Computed values

Q: What does r2SCAN0 give for ZnAl2O4 spinel (Fd-3m)?
A: The unit cell volume is 518.0 Å³ and the number of atoms in the cell is 56.

Q: What does r²SCAN give for Y₂N (No. 186)?
A: The unit cell volume is 126.5 Å³ and the number of formula units Z is 2.

Q: What does r²SCAN give for HgCdBi₂ (No. 19)?
A: The unit cell volume (16 atoms) is 519.8 Å³ and the volume per atom is 32.49 Å³.

Q: What does HSE06 give for Hf₂P₂TeSe (No. 44)?
A: The unit cell volume is 237.7 Å³ and the number of formula units Z is 2.

Task: estimate the vdW-DF2 result for BaNiS2 (P4/nmm).
Answer: unit cell volume 190.2 Å³ and number of atoms in the cell 8

Task: estimate the r2SCAN+rVV10 result for magnesium indium sulfide (MgIn₂S₄) (No. 121).
Answer: unit cell volume 347.9 Å³ and number of atoms in the cell 14

Task: estimate the PET-MAD-S 1.6 (machine-learned potential) result for AlGaMgO₄ (No. 160).
Answer: unit cell volume (hexagonal axes) 215.9 Å³, number of formula units Z 3 and volume per atom 10.28 Å³

Task: estimate the PBEsol result for Li₃BaHg₂ (No. 191).
Answer: unit cell volume 142.9 Å³ and number of atoms in the cell 6

Task: estimate the r²SCAN result for LaAuSb₂ (No. 129).
Answer: unit cell volume 212.6 Å³, number of formula units Z 2 and volume per atom 26.57 Å³

Q: What does PET-MAD-S 1.6 (machine-learned potential) give for CaPd₂As₂ (No. 139)?
A: The unit cell volume (Z = 2) is 189.4 Å³ and the volume per atom is 18.94 Å³.

Task: estimate the PBEsol result for ScRh3B (Pm-3m).
Answer: unit cell volume (Z = 1) 67.45 Å³

Q: What does r²SCAN give for Ti₂TaMoPt₄Al₈ (No. 42)?
A: The unit cell volume (Z = 4) is 993.3 Å³.

Task: estimate the r²SCAN result for Hf₉N₈Te₈ (No. 166).
Answer: unit cell volume (hexagonal axes, 75 atoms) 1490 Å³

Task: estimate the PBEsol result for FeCoNi2 (Pmm2).
Answer: unit cell volume 84.67 Å³ and number of formula units Z 2

Q: What does PBEsol give for Ga2AlNP2 (Imm2)?
A: The unit cell volume (Z = 2) is 199.1 Å³.

Task: estimate the rigid-ion Morse (force field) result for ZrTi₃O₈ (No. 12).
Answer: unit cell volume 264.5 Å³ and number of atoms in the cell 24

Task: estimate the r²SCAN result for La2ScPd4Sn3 (P-4m2).
Answer: unit cell volume (10 atoms) 227.7 Å³ and volume per atom 22.77 Å³

Task: estimate the PBEsol result for B2 RhAl (Pm-3m).
Answer: unit cell volume (2 atoms) 26.52 Å³ and volume per atom 13.26 Å³

Q: What does r²SCAN give for TiPtPdAu (No. 119)?
A: The unit cell volume is 123.9 Å³, the number of formula units Z is 2 and the volume per atom is 15.49 Å³.

Task: estimate the PET-OMat-S (machine-learned potential) result for Ag2In3 (P4/mbm).
Answer: unit cell volume 237.7 Å³ and number of formula units Z 2

Q: What does r²SCAN give for EuCa₂Zn₂ (No. 65)?
A: The unit cell volume (10 atoms) is 300.1 Å³ and the volume per atom is 30.01 Å³.

Task: estimate the r²SCAN result for La₆Zn₂₃ (No. 225).
Answer: unit cell volume 2196 Å³ and number of formula units Z 4

Q: What does vdW-DF-cx give for monoclinic indium monoselenide?
A: The unit cell volume (Z = 4) is 211.5 Å³ and the volume per atom is 26.43 Å³.

Task: estimate the r²SCAN result for Au3Cd (Fm-3m).
Answer: unit cell volume 291.7 Å³ and number of formula units Z 4